DFT results

Formula & Symmetry & Method & Remark & Maximum zone-center phonon frequency (no LO-TO splitting) [1/cm] \\
\hline
C18H18Br2N2O2 & P-1 & r2SCAN+D3(BJ) & without LO-TO splitting & 3437 \\
SrIn2P2 & R-3m & PET-OMAD-S (machine-learned potential) & without LO-TO splitting & 281 \\
YScGa2 & Amm2 & HSE06 & without LO-TO splitting & 225 \\
cubic CsPbCl3 & Pm-3m & r2SCAN & without LO-TO splitting & 124 \\
GaAl2P3 & Immm & HSE06 & without LO-TO splitting & 299 \\
ordered SnCdSe0.5Te1.5 & C2/m & PET-MAD-S 1.6 (machine-learned potential) & without LO-TO splitting & 126 \\
Ba2Zn3Al & Cm & PBEsol & without LO-TO splitting & 243 \\
BaCaZnTe3 & Cmcm & PBEsol & without LO-TO splitting & 207 \\
NaHSeO4 & I-4 & SevenNet-l3i5 (machine-learned potential) & without LO-TO splitting & 801 \\
Zr3Si4C7 & R3m & r2SCAN & without LO-TO splitting & 858 \\
Mn2PS6 & P-31m & r2SCAN+rVV10 & without LO-TO splitting & 432 \\
CdCu4S5 & I-4 & MACE-MPA-0 (machine-learned potential) & without LO-TO splitting & 289 \\